DFT results

GGA-PBE run on HfSiO4 (C2) finished: unit cell volume = 473.1 Å³, number of atoms in the cell = 24, volume per atom = 19.71 Å³
vdW-DF3-opt2 run on TiPt2Cu (I4/mmm) finished: cell volume (Z = 2) = 113.7 Å³, volume per atom = 14.21 Å³
r²SCAN run on monoclinic BeAl2SnN4 (Pc) finished: cell volume V = 171.7 Å³, number of atoms in the cell = 16
rev-vdW-DF2 run on rhombohedral GeSb2Te4 (R3m) finished: cell volume (hexagonal axes, 21 atoms) = 654.7 Å³
SOGGA11 run on orthorhombic MgScZn4 (Pmmm) finished: conventional cell volume = 111.3 Å³, number of atoms in the cell = 6
vdW-DF3-opt1 run on tetragonal Mg2PdIn (P4/mmm) finished: cell volume = 73.13 Å³, number of atoms in the cell = 4, volume per atom = 18.28 Å³
r²SCAN run on CoPt2Zn (I4/mmm) finished: cell volume V = 110.8 Å³, number of formula units Z = 2
r2SCAN+SOC run on hexagonal ScTaN2 (P63/mmc) finished: unit cell volume (8 atoms) = 85.71 Å³, volume per atom = 10.71 Å³
GGA-PBEsol run on monoclinic Fe5Sn (C2/m) finished: unit-cell volume = 149.3 Å³, number of formula units Z = 2, volume per atom = 12.44 Å³
r2SCAN+rVV10 run on NaIn(TeO3)2 (Pbca) finished: conventional cell volume (Z = 8) = 1183 Å³
SG4 run on trigonal Ta3Nb2CN4 (P3m1) finished: unit cell volume = 107.4 Å³, number of atoms in the cell = 10
CHGNet 0.3.0 (machine-learned potential) run on beta-tin Si (I41/amd) finished: cell volume V (4 atoms) = 61.38 Å³
PBE+U run on FeCoC2O6 (P-1) finished: volume of the unit cell = 99.20 Å³, number of formula units Z = 1, volume per atom = 9.920 Å³
DFT-LDA run on YAlO3 (Pnma) finished: volume of the conventional unit cell = 196.4 Å³, number of formula units Z = 4
r²SCAN run on Cs2ThU3O12 (Fmmm) finished: unit-cell volume (72 atoms) = 1292 Å³
GGA-PBEsol run on trigonal InGaPAs (P3m1) finished: unit cell volume (4 atoms) = 96.17 Å³